DFT results

formula  space group  observed  method  result
Mg₂RbCs₃Cl₈  P3̄m1  -  r2SCAN+rVV10  energy above the convex hull 77 meV/atom; cohesion energy 3.50 eV atom⁻¹; ρ_calc 2.79 g/cm^3
RuCa₆O₈  Fm3̄m  -  r2SCAN meta-GGA  energy above the convex hull 10 meV/atom; cohesion energy 5.60 eV atom⁻¹; ρ_calc 3.72 g/cm^3
GaSnCl3  R-3  -  r2SCAN+rVV10  energy above the convex hull 109 meV/atom; cohesion energy 3.10 eV atom⁻¹; ρ_calc 3.50 g/cm^3; formation energy with SOC -1.006 eV atom⁻¹
NpSrKCl₆  P3̄1c  -  r2SCAN+U  energy above the convex hull 63 meV/atom; ρ_calc 3.10 g/cm^3
Bi2Mo3O12  C2/c  Bi2Mo3O12 (P21/c): density 5.95 g/cm³  r2SCAN meta-GGA  energy above the convex hull 0.0 meV/atom; cohesion energy 5.18 eV atom⁻¹; ρ_calc 6.08 g/cm^3; formation energy with SOC -1.845 eV atom⁻¹
thorium nitride iodide  P4/nmm  -  r2SCAN+rVV10  energy above the convex hull 0.0 meV/atom; cohesion energy 6.26 eV atom⁻¹; ρ_calc 7.92 g/cm^3; formation energy with SOC -2.049 eV atom⁻¹
SnMgSe₂  R3̄m  -  r2SCAN meta-GGA  energy above the convex hull 89 meV/atom; cohesion energy 3.38 eV atom⁻¹; ρ_calc 5.16 g/cm^3; formation energy with SOC -0.868 eV atom⁻¹
FrLi₅B₂O₆  C2/c  -  r2SCAN meta-GGA  energy above the convex hull 0.0 meV/atom; ρ_calc 3.76 g/cm^3; formation energy with SOC -2.358 eV atom⁻¹